Computed values

We ran PET-MAD-S 1.6 (machine-learned potential) on MgCd2SeTe2 (P3m1) and found that its unit-cell volume (6 atoms) is 194.5 Å³.
We ran vdW-DF-cx on FeAl2O4 (Fd-3m) and found that its unit-cell volume is 541.5 Å³ and its number of atoms in the cell is 56.
When K$_8$Na$_7$RuC$_{16}$ (No. 6) is calculated with r2SCAN, the unit-cell volume is 591.7 Å³, the number of formula units Z is 1 and the volume per atom is 18.49 Å³.
We ran PBEsol on ScInBiO$_2$ (No. 107) and found that its unit-cell volume (Z = 2) is 179.1 Å³.
We ran PET-MAD-S 1.6 (machine-learned potential) on In$_2$Al$_4$P$_3$Sb$_3$ (No. 156) and found that its unit-cell volume is 317.2 Å³ and its number of atoms in the cell is 12.
When HgSnSe (No. 160) is calculated with r2SCAN, the unit-cell volume (hexagonal axes, 9 atoms) is 340.4 Å³.
When BaPdSnSi$_2$ (No. 107) is calculated with optB88-vdW, the unit-cell volume is 234.7 Å³ and the number of atoms in the cell is 10.
When In2TiF6 (P-3m1) is calculated with r2SCAN, the unit-cell volume (9 atoms) is 143.8 Å³ and the volume per atom is 15.97 Å³.
When Sc$_2$ZnCdSn$_2$ (No. 38) is calculated with HSEsol, the unit-cell volume (12 atoms) is 246.8 Å³.
When w-boron nitride (No. 186) is calculated with PBEsol, the unit-cell volume is 23.50 Å³, the number of atoms in the cell is 4 and the volume per atom is 5.876 Å³.
When CsScTe$_2$ (No. 166) is calculated with r2SCAN, the unit-cell volume (hexagonal axes) is 436.8 Å³ and the number of atoms in the cell is 12.
We ran r2SCAN+rVV10 on C6H2CdN2O4 (P21/c) and found that its unit-cell volume (Z = 4) is 641.4 Å³.
When In$_6$PAs$_4$Sb (No. 156) is calculated with HISS, the unit-cell volume is 340.4 Å³ and the number of atoms in the cell is 12.
We ran PBEsol on hexagonal Ni2In (P63/mmc) and found that its unit-cell volume (Z = 2) is 80.74 Å³.
When Mg4Se3S (Pm-3m) is calculated with PBE, the unit-cell volume (8 atoms) is 160.8 Å³.
When Zr$_2$PbP (No. 194) is calculated with PET-MAD-S 1.6 (machine-learned potential), the unit-cell volume (8 atoms) is 176.7 Å³.
We ran r2SCAN+rVV10 on TiNbNi2Zn2 (P-3m1) and found that its unit-cell volume is 79.35 Å³ and its number of atoms in the cell is 6.
We ran r2SCAN+rVV10 on C$_{12}$H$_9$ClN$_2$O$_2$Ru (No. 2) and found that its unit-cell volume (Z = 2) is 594.0 Å³ and its volume per atom is 11.00 Å³.
We ran LDA on CsKTeBr$_4$I$_2$ (No. 119) and found that its unit-cell volume (Z = 2) is 636.1 Å³ and its volume per atom is 35.34 Å³.
When Co$_2$Ni (No. 139) is calculated with r2SCAN, the unit-cell volume is 64.18 Å³ and the number of formula units Z is 2.
We ran PBE+D3(BJ) on fluorite-type lutetium dihydride and found that its unit-cell volume (Z = 4) is 122.8 Å³.
When Zn$_3$WN$_4$ (No. 121) is calculated with PBEsol, the unit-cell volume is 192.0 Å³, the number of atoms in the cell is 16 and the volume per atom is 12.00 Å³.
We ran BLYP on delafossite CuFeO2 (R-3m) and found that its unit-cell volume (hexagonal axes, Z = 3) is 144.7 Å³.
When BaY$_2$NiO$_5$ (No. 71) is calculated with r2SCAN+U, the unit-cell volume is 246.6 Å³ and the number of atoms in the cell is 18.